DFT results

CuZn2GaTe4 (I-42m) / r²SCAN and r²SCAN+rVV10 (remark: signs depend on the cell's orientation) / Pockels coefficient (r63): -4.47 pm/V / Pockels coefficient (r41): -4.37 pm/V
CuInSiS4 (I-4), Mg on Cu's site / r²SCAN with HSE06 band edges / unpaired electrons (charge +1): 0.00 / unpaired electrons (charge 0): 1 / unpaired electrons (charge -1): 0.00
BaSrCa2Rh (P4/mmm) / DFT-r2SCAN / mean Bader charge (Ba): 0.79 e / mean Bader charge (Sr): 0.09 e / mean Bader charge (Ca): 0.99 e / mean Bader charge (Rh): -2.86 e
BaSi7P10 (P1, triclinic) / GW (G0W0 from r²SCAN) / calculated band gap: 1.51 eV
amorphous 77.3TiO2–14.7Ta2O5–8La2O3 (mol%) / r²SCAN+rVV10 (remark: a learned potential made the glass) / harmonic heat capacity (500 K): 0.540 J/(g K) / harmonic heat capacity (600 K): 0.560 J/(g K)
Ga2Al6N4Sb3As (Cm, monoclinic) / MS-PBEl / density of states within about 0.4 eV of the Fermi level: 0.239 states/eV per atom
SrB2S4 (P21/c) / DFT-r2SCAN / rms displacement at 298 K (S, a): 0.096 Å / rms displacement at 298 K (S, b): 0.093 Å / rms displacement at 298 K (S, c): 0.093 Å
GaCl2I (P-1, triclinic), at 0.5 GPa / HSE06+D3 / calculated smallest direct gap: 4.457 eV